First-principles data

1. intermetallic MgZn [Pm3̄m]: r2SCAN conventional cell volume 34.72 Å³, number of formula units Z 1
2. cadmium telluride CdTe [P6₄22]: PBEsol (remark: doubtful) conventional cell volume (Z = 3) 182.2 Å³
3. CsLi5Bi2 [P3m1]: PET-OMat-S+D3(BJ) (machine-learned potential) conventional cell volume 213.0 Å³, number of formula units Z 1
4. intermetallic Nb₆WFe [Amm2]: r2SCAN conventional cell volume (16 atoms) 267.0 Å³
5. Ca2CuO2Cl [R-3m]: r2SCAN conventional cell volume (hexagonal axes) 324.5 Å³, number of atoms in the cell 18, volume per atom 18.03 Å³
6. potassium copper aluminum fluoride K₂CuAlF₆ [Fm3̄m]: r2SCAN+rVV10 conventional cell volume (Z = 4) 514.0 Å³
7. Al₅BN₆ [P3m1]: PBEsol conventional cell volume 117.1 Å³, number of formula units Z 1
8. In₄GaAsSb₄ [R3m]: PET-OMAD-S (machine-learned potential) conventional cell volume (hexagonal axes) 963.1 Å³, number of formula units Z 3
9. In₂BaCl₂Br₂ [C2/m]: rVV10 conventional cell volume 508.8 Å³, number of atoms in the cell 14
10. potassium sodium indium fluoride KNa₂InF₆ [R3]: r2SCAN conventional cell volume (hexagonal axes) 461.7 Å³, number of formula units Z 3, volume per atom 15.39 Å³
11. InNiGaF6 [P312]: PET-OMat-S (machine-learned potential) conventional cell volume 147.5 Å³, number of formula units Z 1
12. cesium nickel telluride CsNiTe [Pnma]: r2SCAN conventional cell volume 408.0 Å³, number of atoms in the cell 12
13. hcp Ag [P63/mmc]: LDA conventional cell volume (2 atoms) 32.13 Å³
14. lanthanum platinum phosphide La₂PtP [R3̄m]: r2SCAN+rVV10 conventional cell volume (hexagonal axes) 325.2 Å³, number of formula units Z 3
15. Ga₅InSb₄As₂ [P1]: PBEsol conventional cell volume 329.3 Å³, number of formula units Z 1
16. intermetallic Cu₄AgAl [C2/m]: PET-OMAD-S (machine-learned potential) conventional cell volume (Z = 2) 152.7 Å³
17. MnFe2Pt2Ni [P4/mmm]: r2SCAN (remark: not the ground state) conventional cell volume (Z = 1) 80.66 Å³
18. Ge₂Sn [Imm2]: LDA conventional cell volume (12 atoms) 304.3 Å³
19. scandium magnesium oxide Sc₉Mg₃O₂ [P3̄m1]: r2SCAN conventional cell volume 277.9 Å³, number of atoms in the cell 14
20. cesium magnesium iron fluoride CsMgFeF₆ [Imma]: r2SCAN+U conventional cell volume 555.1 Å³, number of formula units Z 4, volume per atom 15.42 Å³
21. La2Sc2O5 [Imma]: r2SCAN conventional cell volume (Z = 4) 523.8 Å³, volume per atom 14.55 Å³
22. Al₃B₂As₅ [I4̄m2]: PBEsol conventional cell volume 378.1 Å³, number of formula units Z 2
23. intermetallic Ti₂VBi [P4/mmm]: HSE12s conventional cell volume 69.71 Å³, number of formula units Z 1
24. C₅FeSe₅ [C2/c]: LDA conventional cell volume 967.1 Å³, number of formula units Z 4